[r²SCANh] Er3Al5O12 (space group Ia-3d): electronic permittivity = 3.29, lowest optical vibration at Γ = 93 cm⁻¹, highest vibration at Γ, with the longitudinal shift = 890 cm⁻¹
[r²SCAN] NaBC4O8 (space group Cmcm), at 300 kelvin: lattice thermal conductivity (b) = 2.1 W/(m K)
[r²SCAN] Ti5NiSb2 (space group I4/mcm): magnetic moment = 0.31 μB per atom
[r²SCAN+rVV10] AuIBr (space group P-1): interband ε2 (3 eV) = 2.8, interband ε2 (5 eV) = 3.8
[SG4] Li2ZnBr2I2 (space group P1), +2% uniaxial strain along [010], other dimensions held: hole mass (harmonic mean over directions) = 1.142 m_e, energy relative to the unstrained cell = 0.526 meV/atom, uniaxial stress, positive in tension = 0.328 GPa
[r²SCAN] Ag4MgF7 (space group C2/m): electrons per atom (filled shells, Ag 4d) = 9.8, band centre from the Fermi level (filled shells, Ag 4d) = -1.74 eV, electrons per atom (filled shells, F 2p) = 5.7, band centre from the Fermi level (filled shells, F 2p) = -3.76 eV
[r²SCAN+rVV10] HgIn2TeS3 (space group P1): energy above hull = 67 meV/atom, cohesive energy = 3.07 eV/atom, density = 5.54 g/cm³, formation energy with spin-orbit coupling = -0.533 eV/atom
[r²SCAN] NbFeRuZn (space group I-4m2): wavelength (dip in reflectance) = 540 nm, reflectance (dip in reflectance) = 52 %
[HSE06] Pd2AgSn (space group Fm-3m): Poisson's ratio (Hill average) = 0.407
[HSE06] InAl4As2Sb3 (space group Cm), under uniaxial strain of +1% in the [010] direction: volume = 27.7 Å³ per atom
[r²SCAN with HSE06's shift] glassy Se0.4Te0.38Ge0.22 (remark: a learned potential made the glass): refractive index at 1550 nm = 3.076
[r²SCAN] Fe2Ir3 (space group R-3m): magnetic moment = 0.00 μB per atom
[the study of a defect in HSE06 (on r²SCAN's structures)] Zn3As2O6 (space group Pbam), Zn-site Al: defect's donor level by HSE06, below the conduction-band bottom = 0.77 eV, defect's acceptor level by HSE06, above the valence-band top = 4.04 eV, defect's deepest level by HSE06, from the nearer band edge = 0.77 eV
[r²SCAN] CaZnOSe (space group Cmc21): bulk over shear modulus = 2.04, longitudinal sound speed = 5.12 km/s, transverse sound speed = 2.79 km/s, mean sound speed = 3.11 km/s, Debye temperature = 347 K, minimum lattice thermal conductivity = 0.84 W/(m K)
[r²SCAN] rorisite (CaClF) (space group P4/nmm): calculated band gap = 6.28 eV
[HSE06] PbTi2O6 (space group Pbcn), neutral O vacancy, O-rich chemical potentials: formation energy = 1.28 eV
[r²SCAN] Mg2SiO4 (space group Fddd): lowest optical phonon at the zone centre (negative if imaginary) = 68.87 cm⁻¹
[r²SCAN] LuMg2SbO6 (space group R3): magnetic moment = 0.00 μB per atom
[r²SCAN+rVV10 shifted to the HSE06 gap] KLiCeS3 (space group P21/m): refractive index at long wavelengths = 2.25, electronic permittivity = 5.05, refractive index at 589 nm = 2.49, birefringence at long wavelengths = 0.260, birefringence at 589 nm = 0.415, onset of direct absorption at 1 per μm = 2.49 eV
[r²SCAN+rVV10] glassy hafnium silicon oxynitride (Si/(Hf+Si) = 0.15, N/(N+O) = 0.22) (remark: a learned potential made the glass; this method failed its lab check; its conductivities tend to be low): Allen-Feldman thermal conductivity (100 K) = 0.374 W/(m K), Allen-Feldman thermal conductivity (150 K) = 0.514 W/(m K), Allen-Feldman thermal conductivity (200 K) = 0.622 W/(m K), Allen-Feldman thermal conductivity (250 K) = 0.703 W/(m K), Allen-Feldman thermal conductivity (400 K) = 0.839 W/(m K), Allen-Feldman thermal conductivity (500 K) = 0.883 W/(m K)
[r²SCAN] La6Co2In (space group Immm): magnetic moment = 0.00 μB per atom
[HSE06] double perovskite Ba2ScNbO6, (1 1 1) surface, a half layer of Sc termination above BaO3, from the bulk band edges: surface electron affinity = -0.05 eV
[r²SCAN] Sc2Ni3PtGa2 (space group P3m1): mean Bader charge (Sc) = 1.62 e, mean Bader charge (Ni) = -0.68 e, mean Bader charge (Pt) = -1.51 e, mean Bader charge (Ga) = 0.15 e
[r²SCAN] LaPdAuSn (space group P-3m1): colour CIELAB (L*) = 71, colour CIELAB (a*) = -2, colour CIELAB (b*) = -2, colour CIELAB (C*) = 2